Calculated properties

## Cs3Ag2Cl (P4/mmm)
SevenNet-l3i5 (machine-learned potential) results
G_Hill: 4.18 GPa
polycrystalline Young's modulus (Hill): 11.14 GPa
elastic constant C11: 22.15 GPa
elastic constant C12: 3.23 GPa
elastic constant C13: 7.43 GPa
elastic constant C33: 19.27 GPa